{"formula": "MgLaMn2Al", "sg": "F222", "xc": "DFT-HSE06", "density of states N(E) averaged over approximately EF ± 0.4 eV [states/eV per atom]": 0.537, "electron spin polarization in an energy window around EF [%]": 7.51}
{"formula": "tetragonal Ir₉HfSc₂", "sg": "P4/mmm", "xc": "DFT-r2SCAN", "density of states N(E) averaged over approximately EF ± 0.4 eV [states/eV per atom]": 0.843}
{"formula": "orthorhombic CuIr", "sg": "Pmmn", "xc": "DFT-r2SCAN", "density of states N(E) averaged over approximately EF ± 0.4 eV [states/eV per atom]": 0.830}
{"formula": "tetragonal ThSiSe", "sg": "I4/mmm", "xc": "DFT-PBEsol", "density of states N(E) averaged over approximately EF ± 0.4 eV [states/eV per atom]": 0.228}